DFT results

InF3 in R-3c was studied in HSEsol, where its unit cell volume (hexagonal axes, Z = 6) equals 376.8 Å³ and its volume per atom equals 15.70 Å³.
Within OFR2, Cd2K2SSeTe in Cm is found to have a unit cell volume (14 atoms) of 426.8 Å³.
Al2PAs in P-1 was studied in PET-OMat-S (machine-learned potential), where its unit cell volume equals 139.6 Å³ and its number of formula units Z equals 2.
Within r²SCAN, Be2CrTi in P4/mmm is found to have a volume of the unit cell of 46.76 Å³ and a number of atoms in the cell of 4.
Mg6OSe5 in P31m was studied in r2SCAN-L, where its conventional cell volume equals 273.5 Å³, its number of atoms in the cell equals 12 and its volume per atom equals 22.80 Å³.
Within r2SCAN+U, FeMg3O4 in P-1 is found to have a cell volume V of 76.40 Å³, a number of formula units Z of 1 and a volume per atom of 9.550 Å³.
MgS2 in Pnnm was studied in LDA, where its cell volume V (Z = 2) equals 113.1 Å³.
Ag2As2HgS6Zn in P1 was studied in LDA, where its volume of the conventional unit cell equals 241.6 Å³, its number of formula units Z equals 1 and its volume per atom equals 20.13 Å³.